First-principles data

Compound & Space group & Theory & Remark & Magnetic moment per formula unit [μB] \\
\hline
Al3InSe4 & R3m, no. 160 & r2SCAN+rVV10 & - & 0.00 \\
AlZnBa & Pnma, no. 62 & r2SCAN+rVV10 & - & 0.00 \\
In4Sr4Ba5 & I4/m, no. 87 & r2SCAN & - & 0.9 \\
Hg2CeRbI8 & P-1, no. 2 & r2SCAN+U & - & 1.00 \\
Mg3S2O12Se & I41/amd, no. 141 & r2SCAN & - & 0.00 \\
HfCuKS3 & Cmcm, no. 63 & r2SCAN & - & 0.00 \\
MoZr9Sc2N12 & C2/m, no. 12 & PBEsol & - & 0.00 \\
GaHg2CuS4 & I-4, no. 82 & r2SCAN & - & 0.00 \\
LaSbTe & P4/nmm, no. 129 & r2SCAN+rVV10 & - & 0.00 \\
Ga3LaCaOS6 & P21, no. 4 & r2SCAN+rVV10 & - & 0.00 \\
LiScSiO4 & Pnma & r2SCAN & - & 0.00 \\
SrLi2As2 & I4/mmm, no. 139 & r2SCAN+rVV10 & - & 0.00 \\
Mn4O3 & I222, no. 23 & r2SCAN & - & 0.00 \\
Fe2CuInSe4 & I-42m, no. 121 & PBEsol & - & 0.00 \\
Fe6Ta4O19 & P-31m & HSE06 & - & 0.00 \\
SnSb4 & R-3m & r2SCAN+rVV10 & - & 0.00 \\
CsEuHgTe3 & Cmcm & r2SCAN+rVV10 & - & 0.00 \\
Zr3Zn3N & Fd-3m & r2SCAN & - & 0.00 \\
CoCs5SeO2 & P4/mmm, no. 123 & PBE0-1/3 & another spin order may be lower & 2.00 \\
Al9Ni2Hf4Sc4 & P-6m2, no. 187 & r2SCAN & - & 0.00 \\
Mn2Sr4O7 & Cmce, no. 64 & PBE+U & - & 0.00 \\
GaIn2Hf3 & P63/mmc, no. 194 & r2SCAN & - & 1.37 \\
RbYTi2O6 & P4/mmm & r2SCAN & - & 0.00 \\
Tl3Ho5 & I4/mcm, no. 140 & r2SCAN & 4f moments left out & 0.00 \\